With r2SCAN meta-GGA, we obtain for tetragonal LaOsSi3 in I4mm, tetragonal a ρλ along the worst axis of 22.3 ×10⁻¹⁶ Ω m².
With r2SCAN meta-GGA, we obtain for trigonal Sc2C in P-31m, trigonal a ρλ along the worst axis of 30.7 ×10⁻¹⁶ Ω m² and a transport spin polarization of 10 %.
With r2SCAN meta-GGA, we obtain for monoclinic Rb2Au3Sn2 in P2_1/c, monoclinic a ρλ along the worst axis of 67.6 ×10⁻¹⁶ Ω m².
With r2SCAN meta-GGA, we obtain for monoclinic Pd5Pt2 in C2/m, monoclinic a ρλ along the worst axis of 7.48 ×10⁻¹⁶ Ω m² and a transport spin polarization of 1 %.
With r2SCAN meta-GGA, we obtain for Pd4PtBi in C2/m a ρλ along the worst axis of 18.4 ×10⁻¹⁶ Ω m².
Calculations on YCo2B2 in C2/c with r2SCAN meta-GGA yield a ρλ along the worst axis of 141 ×10⁻¹⁶ Ω m².
With r2SCAN meta-GGA, we obtain for hexagonal CaPt2 in P6_3/mmc, hexagonal a ρλ along the worst axis of 25.7 ×10⁻¹⁶ Ω m².
With r2SCAN meta-GGA, we obtain for rhombohedral CaAg2Au4Ge in R-3m, rhombohedral a ρλ along the worst axis of 18.0 ×10⁻¹⁶ Ω m².
With r2SCAN meta-GGA, we obtain for La3Ir2Zn in Pnma a ρλ along the worst axis of 33.2 ×10⁻¹⁶ Ω m².
With r2SCAN meta-GGA, we obtain for La2Zn4Ga3Ge in P-4m2 a ρλ along the worst axis of 27.4 ×10⁻¹⁶ Ω m².
With r2SCAN meta-GGA, we obtain for hexagonal Ti3Co2Zn3 in P-62m, hexagonal a ρλ along the worst axis of 19.1 ×10⁻¹⁶ Ω m².
Calculations on Ga2Sn2Bi in P4/mbm with r2SCAN+rVV10 yield a ρλ along the worst axis of 12.9 ×10⁻¹⁶ Ω m².
With r2SCAN meta-GGA, we obtain for tetragonal Ca2Rh3GaSi4 in P-4m2, tetragonal a ρλ along the worst axis of 31.8 ×10⁻¹⁶ Ω m².
Calculations on Zr4Au3 in I4/mmm with r2SCAN meta-GGA yield a ρλ along the worst axis of 29.3 ×10⁻¹⁶ Ω m².
With r2SCAN meta-GGA, we obtain for orthorhombic LaPd5Al2 in Immm, orthorhombic a ρλ along the worst axis of 20.4 ×10⁻¹⁶ Ω m².
With r2SCAN meta-GGA, we obtain for YZrAs in P4/nmm a ρλ along the worst axis of 43.0 ×10⁻¹⁶ Ω m² and a transport spin polarization of 27 %.
Calculations on Ce2CoNi2 in C2/m with r2SCAN meta-GGA yield a ρλ along the worst axis of 32.9 ×10⁻¹⁶ Ω m² and a transport spin polarization of 23 %.
With r2SCAN+rVV10, we obtain for tetragonal Cu2NbSe4 in P-42m, tetragonal a ρλ along the worst axis of 42.2 ×10⁻¹⁶ Ω m² and a transport spin polarization of -38 %.
With r2SCAN meta-GGA, we obtain for monoclinic Y4Nb2Zn3C3 in C2/c, monoclinic a ρλ along the worst axis of 50.7 ×10⁻¹⁶ Ω m².
Calculations on hexagonal Ca3CuIn3Sn2 in P-62m, hexagonal with r2SCAN meta-GGA yield a ρλ along the worst axis of 40.3 ×10⁻¹⁶ Ω m².
With r2SCAN meta-GGA, we obtain for orthorhombic Ag6Au2Sb in Immm, orthorhombic a ρλ along the worst axis of 19.1 ×10⁻¹⁶ Ω m².
Calculations on monoclinic Sr3Cu4Si2 in C2/m, monoclinic with r2SCAN meta-GGA yield a ρλ along the worst axis of 50.6 ×10⁻¹⁶ Ω m².
Calculations on tetragonal Sr2RhPd3Ga4 in P-4m2, tetragonal with r2SCAN meta-GGA yield a ρλ along the worst axis of 25.9 ×10⁻¹⁶ Ω m².
Calculations on orthorhombic Ti6TaRh5 in Immm, orthorhombic with r2SCAN meta-GGA yield a ρλ along the worst axis of 21.7 ×10⁻¹⁶ Ω m².